First-principles data

r2SCAN gives scandium manganese gold carbide (Sc$_2$MnAuC) [P4/mmm, no. 123] a calculated E$_{gap}$ with SO coupling of 0.00 eV.

r2SCAN predicts that the (001) surface of intermetallic FeAl$_2$ [Fddd, no. 70] (FeAl$_2$-terminated, with FeAl$_2$ beneath) has a Δz of surface Fe (positive away from the slab center) of -0.02 Å and a Δz of surface Al (positive away from the slab center) of 0.13 Å.

r2SCAN predicts that intermetallic SrPtAuSn$_2$ [P4/nmm, no. 129] has a theoretical density of 9.92 g/cm³.

r2SCAN gives manganese nickel gallium nitride (Mn$_6$NiGaN$_2$) [Fm-3m, no. 225] a free-carrier plasma frequency of 3.00 eV, a root mean square (RMS) electron velocity on the Fermi surface of 3.81 ×10⁵ m/s, a figure of merit ρ$_{0λ}$ of 23.1 ×10⁻¹⁶ Ω m² and a spin polarisation of the current of 38 %.

r2SCAN predicts that intermetallic Pd$_5$CuSn$_2$ [Pbam, no. 55] has a single-crystal elastic constant C11 of 239 GPa, a single-crystal elastic constant C12 of 108 GPa, a single-crystal elastic constant C13 of 135 GPa, a single-crystal elastic constant C22 of 236 GPa, a single-crystal elastic constant C23 of 140 GPa and a single-crystal elastic constant C33 of 197 GPa.

HSE06 predicts that carbon at the nitrogen position (C$_\text{N}$) in chalcopyrite Ga$_{0.5}$Al$_{0.5}$N has a trap level E$_t$ − E$_v$ (+/0) of 0.48 eV, a donor ionization energy (+/0) of 3.75 eV, an acceptor ionization energy (0/-) of 1.34 eV and a trap depth E$_c$ − E$_t$ (0/-) of 2.89 eV.

r²SCAN+rVV10 gives Ni$_5$SiS$_2$ [I4/mmm, no. 139] a volume of 13.0 A^3/atom.

r2SCAN predicts that Ca3Pt2Sb3 [Cmcm] has a DOS(E$_F$) (with SOC) of 0.26 per eV per atom.

PBEsol gives barium gold silicide (BaAuSi) [Pmma, no. 51] (remark: doubtful) a DOS within ~0.2 eV of E$_F$ of 0.419 states/eV per atom.

r2SCAN gives hafnium sulfide (Hf$_3$S$_4$) [Cmmm, no. 65] a single-crystal elastic constant C11 of 165 GPa, a single-crystal elastic constant C12 of 40.6 GPa, a single-crystal elastic constant C13 of 119 GPa, a single-crystal elastic constant C22 of 296 GPa, a single-crystal elastic constant C23 of 25.8 GPa and a single-crystal elastic constant C33 of 185 GPa.

r²SCAN+rVV10 predicts that ordered CaTe$_{0.5}$S$_{0.5}$ [P6$_3$/mmc, no. 194] has a shear modulus G of 34.2 GPa, a Young's modulus of elasticity of 83.8 GPa, a lateral contraction ratio ν of 0.23, a theoretical density of 3.66 g/cm³, a modulus of hydrostatic compression of 50.8 GPa and a universal anisotropy of 0.09.

r2SCAN predicts that intermetallic MnIr$_2$Ga$_4$ [R-3m, no. 166] has a highest magnetic moment on any atom of 3.63 μB, a spontaneous magnetization of 0.38 T, an absolute spin polarisation at the Fermi level of 28 % and an energy advantage of parallel spin alignment over the best alternative arrangement of 6 meV per magnetic atom.

r²SCAN+rVV10 gives Fe(100) (Im-3m) on BaTiO$_3$(100) (P4mm) a minimum atom–atom distance between film and substrate of 1.90 Å and an interface dipole of -1.14 eV.

HSE06 predicts that the (100) surface of intermetallic Zn$_7$Al [I4/mmm, no. 139] (d$_{slab}$ = 7.7 Å) has a calculated band-gap energy of 0.00 eV.

r2SCAN predicts that ordered Ba$_{0.5}$Sr$_{0.5}$HfO$_3$ [I-42m, no. 121] has an energy offset between the first and second valence bands of 0.00 eV.

r2SCAN predicts that strontium palladium indium germanide (Sr$_2$Pd$_6$InGe) [C2/m, no. 12] has a first-neighbor distance r(Pd–Ge) of 2.45 Å, a first-neighbor distance r(Pd–In) of 2.67 Å and a first-neighbor distance r(Sr–Pd) of 3.18 Å.